Simulation summary

| formula | symmetry | functional | result | lab value |
|---|---|---|---|---|
| PuCe2Rb2S6 | C2/m, monoclinic | r2SCAN+rVV10 | saturation magnetisation μ_0M_s 0.21 T; Fermi-level spin polarization 100 % | - |
| Fe3CoNi6 | P21/m | r2SCAN | saturation magnetisation μ_0M_s 1.59 T; Fermi-level spin polarization -57 % | - |
| RuSrO3 | Pnma, orthorhombic | r2SCAN | saturation magnetisation μ_0M_s 0.38 T; Fermi-level spin polarization -100 % | saturation magnetisation = 0.25 T (orthorhombic, 0 K) |
| TiMnNa2F8 | Cmmm, orthorhombic | r2SCAN+U | saturation magnetisation μ_0M_s 0.36 T | - |
| Bi2CoY6 | Imm2, orthorhombic | r2SCAN+rVV10 | saturation magnetisation μ_0M_s 0.18 T; Fermi-level spin polarization 32 % | - |
| Y4MgCu | F-43m | r2SCAN | saturation magnetisation μ_0M_s 0.029 T; Fermi-level spin polarization -14 % | - |
| Fe2Si | P-62m, hexagonal | r2SCAN | saturation magnetisation μ_0M_s 1.45 T; Fermi-level spin polarization -70 % | - |
| Zn5Cu6Mn | Immm, orthorhombic | r2SCAN | saturation magnetisation μ_0M_s 0.33 T; Fermi-level spin polarization -5 % | - |